Within r²SCAN, B2 TiZn in Pm-3m, cubic is found to have a unit cell volume of 30.42 Å³, a number of formula units Z of 1 and a volume per atom of 15.21 Å³.
Within r2SCAN+SOC, SrMgAu2Si2 in P-3m1, trigonal is found to have a cell volume V (6 atoms) of 121.0 Å³ and a volume per atom of 20.17 Å³.
Within PET-OMat-S (machine-learned potential), Ru3CuPtNi7 in Pmmm, orthorhombic is found to have a cell volume V (Z = 1) of 145.6 Å³ and a volume per atom of 12.14 Å³.
Within r²SCAN, LaTi2PdRh in I4mm, tetragonal is found to have a cell volume V of 203.5 Å³ and a number of formula units Z of 2.
NiPtBe2 in Fm-3m, cubic was studied in GGA-PBE, where its unit cell volume (Z = 4) equals 164.3 Å³.
Within HSE, CdPb3Se2Te2 in R3m is found to have a cell volume (hexagonal axes, Z = 3) of 721.9 Å³.
Within GGA-PBEsol, Sn2Ge3SeTe4 in Imm2, orthorhombic is found to have a cell volume (20 atoms) of 543.0 Å³.
Within HSE, SrMgCuSi2 in I-4m2, tetragonal is found to have a unit cell volume of 198.9 Å³ and a number of atoms in the cell of 10.
PtIrTe3 in R-3m was studied in r2SCAN+rVV10, where its cell volume (hexagonal axes) equals 712.2 Å³ and its number of atoms in the cell equals 30.
Sr2ZnCd3Sn2Si2 in C2, monoclinic was studied in GGA-PBEsol, where its unit cell volume equals 475.6 Å³ and its number of formula units Z equals 2.
Within r2SCAN+rVV10, AuInSnSe3 in Cmcm is found to have a volume of the conventional unit cell of 601.4 Å³, a number of formula units Z of 4 and a volume per atom of 25.06 Å³.
Within r²SCAN, quartz (SiO2) in P3121, trigonal is found to have a cell volume of 113.7 Å³, a number of atoms in the cell of 9 and a volume per atom of 12.63 Å³.